Computed values

r2SCAN+rVV10 predicts that Am₄OBr₆ in P6₃mc (calculated at 300 K) has a median mean free path of heat-carrying phonons of 24 nm, a median vg of heat-carrying phonons of 1.2 km s⁻¹ and a median heat-carrier lifetime of 15 ps.

r2SCAN meta-GGA predicts that BaLa₂WO₇ in P2₁/c (calculated at 600 K) has a median mean free path of heat-carrying phonons of 15 nm, a median vg of heat-carrying phonons of 2.4 km s⁻¹ and a median heat-carrier lifetime of 5.6 ps.

r2SCAN meta-GGA gives Mg2Zn3SeS4 in I-4m2 (at 300 K) a median mean free path of heat-carrying phonons of 110 nm, a median vg of heat-carrying phonons of 2.5 km s⁻¹ and a median heat-carrier lifetime of 45 ps.

r2SCAN meta-GGA predicts that ScAlIrO₆ in P-31c (calculated at 300 K) has a median mean free path of heat-carrying phonons of 59 nm, a median vg of heat-carrying phonons of 3.3 km s⁻¹ and a median heat-carrier lifetime of 15 ps.

r2SCAN meta-GGA gives CuCd₂InS₄ in I-42m (calculated at 300 K) a median mean free path of heat-carrying phonons of 180 nm, a median vg of heat-carrying phonons of 2.2 km s⁻¹ and a median heat-carrier lifetime of 78 ps.

r2SCAN+rVV10 gives orthorhombic GeS2 in Fdd2 (at 600 K) a median mean free path of heat-carrying phonons of 2.3 nm, a median vg of heat-carrying phonons of 1.5 km s⁻¹ and a median heat-carrier lifetime of 1.6 ps.

r2SCAN meta-GGA gives Tb₃Au₃Sb₄ in I-43d (calculated at 600 K) a median mean free path of heat-carrying phonons of 22 nm, a median vg of heat-carrying phonons of 1.8 km s⁻¹ and a median heat-carrier lifetime of 12 ps.

r2SCAN meta-GGA predicts that herderite (CaBe(PO₄)F) (calculated at 300 K) has a median mean free path of heat-carrying phonons of 17 nm, a median vg of heat-carrying phonons of 3.7 km s⁻¹ and a median heat-carrier lifetime of 4.5 ps.

r2SCAN meta-GGA predicts that B4 zinc monoxide (calculated at 300 K) has a median mean free path of heat-carrying phonons of 120 nm, a median vg of heat-carrying phonons of 2.7 km s⁻¹ and a median heat-carrier lifetime of 43 ps.

r2SCAN meta-GGA gives yttrium oxide fluoride in P2₁/c (calculated at 600 K) a median mean free path of heat-carrying phonons of 5.8 nm, a median vg of heat-carrying phonons of 3.1 km s⁻¹ and a median heat-carrier lifetime of 1.9 ps.

r2SCAN meta-GGA gives ordered CuGa₀.₅Al₀.₅Se₂ in I-4 (calculated at 600 K) a median mean free path of heat-carrying phonons of 97 nm, a median vg of heat-carrying phonons of 2.5 km s⁻¹ and a median heat-carrier lifetime of 33 ps.

r2SCAN meta-GGA gives Ca₂PbSi₃O₉ in P-1 (calculated at 300 K) a median mean free path of heat-carrying phonons of 22 nm, a median vg of heat-carrying phonons of 2.3 km s⁻¹ and a median heat-carrier lifetime of 8.8 ps.

r2SCAN meta-GGA gives beta-MoB2 in R-3m (at 300 K) a median mean free path of heat-carrying phonons of 290 nm, a median vg of heat-carrying phonons of 5.1 km s⁻¹ and a median heat-carrier lifetime of 55 ps.

r2SCAN meta-GGA gives δ-BIBO (calculated at 300 K) a median mean free path of heat-carrying phonons of 11 nm, a median vg of heat-carrying phonons of 2.3 km s⁻¹ and a median heat-carrier lifetime of 7.3 ps.

r2SCAN+rVV10 predicts that Ba2YAlS5 in Cmc21 (at 300 K) has a median mean free path of heat-carrying phonons of 28 nm, a median vg of heat-carrying phonons of 2.1 km s⁻¹ and a median heat-carrier lifetime of 13 ps.

r2SCAN meta-GGA gives Cu2CdSnS4 in Pmn21 (at 300 K) a median mean free path of heat-carrying phonons of 140 nm, a median vg of heat-carrying phonons of 2.1 km s⁻¹ and a median heat-carrier lifetime of 62 ps.